DFT results

With DFT (PBE), we obtain for TiNbCN in #123 a unit cell volume of 42.04 Å³ and a number of formula units Z of 1.
Calculations on anhydrite (anhydrous calcium sulfate) in #63 with DFT (PBEsol) yield a conventional cell volume (24 atoms) of 303.4 Å³.
With SCAN, we obtain for RuPdGa$_{2}$ in #225 a cell volume of 218.8 Å³ and a number of formula units Z of 4.
Calculations on La$_{5}$LiS$_{8}$ in #82 with DFT (PBEsol) yield a unit cell volume of 631.1 Å³ and a number of atoms in the cell of 28.